Hf2NbCr3N6 (P3m1) | HSE06 (remark: another spin order may be lower) | magnetic moment 7.42 μB/formula unit
RbKPuO4 (Cmcm) | r2SCAN+U | magnetic moment 2.00 μB/formula unit
RhPt2RbS6 (P-31m) | r2SCAN+rVV10 | magnetic moment 0.00 μB/formula unit
Sr2CrOsO6 (R-3) | r2SCAN+rVV10 | magnetic moment 0.00 μB/formula unit
Ra6Ni2O9 (I4/m) | r2SCAN+U | magnetic moment 0.00 μB/formula unit
IrFe5 (Cmmm) | r²SCAN | magnetic moment 14.79 μB/formula unit
K9Sb3H5Br (P1) | r2SCAN+rVV10 | magnetic moment 0.00 μB/formula unit
RuO2 (P42/mnm) | revTPSS | magnetic moment 0.00 μB/formula unit
Hf5Fe3 (P4/mmm) | r²SCAN | magnetic moment 3.88 μB/formula unit
GaNiKF6 (P312) | HSE06 | magnetic moment 2.00 μB/formula unit
CuMnSb (P4/nmm) | PBEsol (remark: other calculations of this phase find no net moment) | magnetic moment 1.82 μB/formula unit
IrCs2Br2F4 (I4/mmm) | r2SCAN+rVV10 | magnetic moment 1.00 μB/formula unit